DFT results

[r²SCAN+rVV10] C10H10Br2Cl4CuN2 (space group C2/c): depth of the opposite-spin VBM below the overall VBM = 0.07 eV, conduction band edge splitting ΔEc between spin channels = 1.65 eV
[r²SCAN+rVV10 with HSE06 band edges] Pnma SrRuO3(010) on Pnma SrSnO3(010) (remark: this method failed a lab check: a barrier's change between two metals on one substrate): Ec − EF at the interface = 0.667 eV, EF − Ev at the interface = 2.91 eV
[DFT-HSE06] MgYRh (space group Pnma), (010) surface, 8.1 Å film (remark: doubtful): N(E) within ~0.2 eV of EF = 0.396 states/eV per atom
[DFT-HSE06] NbW4Mo (space group P3m1, #156), (11-20) surface, 4.5 Å thick film (remark: doubtful: it includes the strain energy of another functional's geometry): surface energy σ = 3.4 J m-2
[DFT-r2SCAN] BaCeAcN3 (space group P2_1/m, #11): electron effective mass along b = 2.3 mₑ, electron m* at 8° relative to [101] = 11 mₑ, electron m* at 14° relative to [10−1] = 27 mₑ
[r²SCAN+U] β-chromic arsenate: r.m.s. amplitude of vibration of chromium parallel to the a axis at 298 K = 0.060 Å, rms vibrational amplitude of Cr in the b direction at 298 K = 0.057 Å, r.m.s. amplitude of thermal vibration of Cr along the c-axis at T = 298 K = 0.065 Å, r.m.s. amplitude of vibration of arsenic parallel to the a axis at 298 K = 0.057 Å, rms vibrational amplitude of As in the b direction at 298 K = 0.063 Å, r.m.s. amplitude of thermal vibration of As along the c-axis at T = 298 K = 0.059 Å
[DFT-HSE06] gallium(III) antimonide (GaSb), complex formed by the H interstitial and Ga on the Sb site (remark: Ga_Sb(0) may not be converged): pair binding energy (positive means attraction) for Fermi energy at the valence band edge = 1.10 eV, pair binding energy (positive means attraction) for neutral pair from neutral constituents = 1.85 eV
[r²SCAN+rVV10] Ba2AuP (space group Fm-3m, #225): root-mean-square displacement of Ba along one axis at 298 K = 0.117 Å, root-mean-square displacement of Au along one axis at 298 K = 0.140 Å, root-mean-square displacement of P along one axis at 298 K = 0.111 Å
[DFT-r2SCAN] Ta2Nb3Mo (space group Cmmm, #65): mean atoms-in-molecules (AIM) charge on Ta = -0.08 e, mean atoms-in-molecules (AIM) charge on Nb = 0.26 e, mean atoms-in-molecules (AIM) charge on Mo = -0.61 e
[DFT-HSE06] Ba4AsBiO (space group I4mm, #107): calculated bandgap energy = 1.1 eV
[DFT-r2SCAN] Ca3ZnAl3Ge2 (space group P-62m): N(E) within ~0.2 eV of EF = 0.307 states/eV per atom
[DFT-r2SCAN] Y5Ni2Ge (space group I4/mcm, #140): mean atoms-in-molecules (AIM) charge on Y = 1.32 e, mean atoms-in-molecules (AIM) charge on Ni = -2.04 e, mean atoms-in-molecules (AIM) charge on Ge = -2.41 e